With r2SCAN+rVV10, we obtain for C8H7CuO2S [Pc] a distance to the convex hull of 202 meV atom⁻¹, a cohesive energy E_c of 5.00 eV per atom and a density ρ of 2.04 g/cm^3. Calculations on CeYO2Te [I4mm] with r²SCAN yield a distance to the convex hull of 13 meV atom⁻¹, a cohesive energy E_c of 6.43 eV per atom, a density ρ of 6.34 g/cm^3 and a formation energy with SOC of -3.217 eV per atom. With r2SCAN+U, we obtain for BaCu3V2O8(OH)2 [P-1] a distance to the convex hull of 0.0 meV atom⁻¹ and a density ρ of 4.67 g/cm^3. As measured, BaCu3V2O8(OH)2 (vesignieite) has a density of 4.604 g/cm³ (single crystal, observed specific gravity). Calculations on C8H18N2O9 [P2/c] with r2SCAN+rVV10 yield a distance to the convex hull of 99 meV atom⁻¹, a cohesive energy E_c of 4.46 eV per atom and a density ρ of 1.59 g/cm^3. Calculations on Ba4PuCl10 [I4/m] with r2SCAN+rVV10 yield a distance to the convex hull of 29 meV atom⁻¹, a cohesive energy E_c of 4.58 eV per atom, a density ρ of 4.08 g/cm^3 and a formation energy with SOC of -2.820 eV per atom. Calculations on Na3Tl5I8 [R-3m] with r2SCAN+rVV10 yield a distance to the convex hull of 25 meV atom⁻¹, a cohesive energy E_c of 2.65 eV per atom, a density ρ of 5.64 g/cm^3 and a formation energy with SOC of -0.922 eV per atom. With r²SCAN, we obtain for LiCd4F10 [C2/m] a distance to the convex hull of 34 meV atom⁻¹, a cohesive energy E_c of 3.36 eV per atom and a density ρ of 5.78 g/cm^3. Calculations on BiCu2O4 [I41/a] with r²SCAN yield a distance to the convex hull of 0.0 meV atom⁻¹, a cohesive energy E_c of 4.00 eV per atom, a density ρ of 8.19 g/cm^3 and a formation energy with SOC of -0.864 eV per atom. With r2SCAN+rVV10, we obtain for Sr17Ta10S42 [P1] a distance to the convex hull of 6 meV atom⁻¹, a cohesive energy E_c of 5.36 eV per atom, a density ρ of 4.35 g/cm^3 and a formation energy with SOC of -1.802 eV per atom. Calculations on Cu2HgF8 [P4/mcc] with r²SCAN yield a distance to the convex hull of 82 meV atom⁻¹, a cohesive energy E_c of 2.96 eV per atom, a density ρ of 5.36 g/cm^3 and a formation energy with SOC of -1.563 eV per atom. With r2SCAN+U, we obtain for In3UI2Br6 [C2/m] a distance to the convex hull of 87 meV atom⁻¹ and a density ρ of 4.80 g/cm^3. Calculations on CsRbK4Bi2 [P-6m2] with r2SCAN+rVV10 yield a distance to the convex hull of 71 meV atom⁻¹, a cohesive energy E_c of 1.76 eV per atom, a density ρ of 3.42 g/cm^3 and a formation energy with SOC of -0.462 eV per atom.